Computed values

When TaOs3SiB in P-62m is calculated with r²SCAN, the magnetic moment per formula unit is 0.00 μB.